Computed values

| formula | symmetry | functional | m.p. (universal ML force field) [K] | heat of fusion by a universal potential [kJ/mol] | volume change on fusion calculated with a universal interatomic potential [%] | measured |
|---|---|---|---|---|---|---|
| YScO3 | Pnma | PET-MAD, by thermodynamic integration | 2073 | 98.5 | 9.9 | YScO3 (cubic sesquioxide, Ia-3): melting point = 2053 °C |
| B2CTiV2 | Cmmm, #65 | PET-OMat, by thermodynamic integration | 2375 | 318.6 | 9.0 | - |